DFT results

Calculations on Cr4Cu3SrO12 (Im-3) with PBE+U yield a volume of the conventional unit cell of 408.8 Å³ and a number of atoms in the cell of 40.